First-principles data

| Formula | Symmetry | Theory | Result |
|---|---|---|---|
| Ho₄PdGa₁₂ | No. 229 | DFT (r2SCAN) | Im ε_inter at ħω = 3 eV 17; Im ε_inter at ħω = 5 eV 8.0 |
| TmNiSn | No. 62 | DFT (r2SCAN) | Im ε_inter at ħω = 0.5 eV 34; Im ε_inter at ħω = 0.75 eV 18; Im ε_inter at ħω = 1 eV 19; Im ε_inter at ħω = 1.25 eV 20; Im ε_inter at ħω = 1.5 eV 19; Im ε_inter at ħω = 2 eV 16 |
| CuNi3Se6 | R3 | DFT (r2SCAN) | Im ε_inter at ħω = 0.5 eV 127; Im ε_inter at ħω = 0.75 eV 70; Im ε_inter at ħω = 1 eV 41; Im ε_inter at ħω = 1.25 eV 30; Im ε_inter at ħω = 1.5 eV 24; Im ε_inter at ħω = 2 eV 21 |
| YGa3 | R-3m | DFT (r2SCAN) | Im ε_inter at ħω = 0.5 eV 109; Im ε_inter at ħω = 0.75 eV 74; Im ε_inter at ħω = 1 eV 47; Im ε_inter at ħω = 1.25 eV 54; Im ε_inter at ħω = 1.5 eV 51; Im ε_inter at ħω = 2 eV 31 |
| CaLa₃Pd₈ | No. 160 | DFT (r2SCAN) | Im ε_inter at ħω = 3 eV 17; Im ε_inter at ħω = 5 eV 8.5 |
| Sc₃MgCu₈ | No. 156 | DFT (r2SCAN) | Im ε_inter at ħω = 0.5 eV 112; Im ε_inter at ħω = 0.75 eV 62; Im ε_inter at ħω = 1 eV 46; Im ε_inter at ħω = 1.25 eV 27; Im ε_inter at ħω = 1.5 eV 20; Im ε_inter at ħω = 2 eV 14 |
| PuGa | Immm | DFT (r2SCAN) | Im ε_inter at ħω = 3 eV 14; Im ε_inter at ħω = 5 eV 8.5 |
| Ru2RhAl3 | P4/mmm | DFT (r2SCAN) | Im ε_inter at ħω = 3 eV 9.9; Im ε_inter at ħω = 5 eV 5.6 |
| NaCl-type SnSb | - | r2SCAN+rVV10 | Im ε_inter at ħω = 3 eV 5.6; Im ε_inter at ħω = 5 eV 2.7 |
| Sc3Mg7 | C2/m | DFT (r2SCAN) | Im ε_inter at ħω = 0.5 eV 77; Im ε_inter at ħω = 0.75 eV 48; Im ε_inter at ħω = 1 eV 32; Im ε_inter at ħω = 1.25 eV 27; Im ε_inter at ħω = 1.5 eV 23; Im ε_inter at ħω = 2 eV 18 |
| LaPt₂Ag₂ | No. 139 | DFT (r2SCAN) | Im ε_inter at ħω = 0.5 eV 34; Im ε_inter at ħω = 0.75 eV 29; Im ε_inter at ħω = 1 eV 19; Im ε_inter at ħω = 1.25 eV 17; Im ε_inter at ħω = 1.5 eV 14; Im ε_inter at ħω = 2 eV 18 |
| Mg₂Rh₄Zn₃ | No. 12 | DFT (r2SCAN) | Im ε_inter at ħω = 3 eV 10; Im ε_inter at ħω = 5 eV 6.0 |
| Pt₄GaBi₅ | No. 12 | DFT (r2SCAN) | Im ε_inter at ħω = 0.5 eV 73; Im ε_inter at ħω = 0.75 eV 54; Im ε_inter at ħω = 1 eV 39; Im ε_inter at ħω = 1.25 eV 31; Im ε_inter at ħω = 1.5 eV 31; Im ε_inter at ħω = 2 eV 22 |
| Ca2Mg | P4/mmm | DFT (r2SCAN) | Im ε_inter at ħω = 3 eV 4.2; Im ε_inter at ħω = 5 eV 2.5 |
| Hf2Pd6Au | C2/m | DFT (r2SCAN) | Im ε_inter at ħω = 3 eV 18; Im ε_inter at ħω = 5 eV 9.8 |
| PtZnIn | No. 189 | DFT (r2SCAN) | Im ε_inter at ħω = 0.5 eV 177; Im ε_inter at ħω = 0.75 eV 89; Im ε_inter at ħω = 1 eV 68; Im ε_inter at ħω = 1.25 eV 47; Im ε_inter at ħω = 1.5 eV 29; Im ε_inter at ħω = 2 eV 14 |